Crystal	Space group	Functional	Result
Al$_3$InBP$_5$	Cm, monoclinic	GFN1-xTB (tight binding)	unit-cell volume (Z = 2) 406.3 Å³
W$_2$RuPt	Cmmm, orthorhombic	r2SCAN meta-GGA	unit cell volume 119.7 Å³; number of atoms in the cell 8; volume per atom 14.96 Å³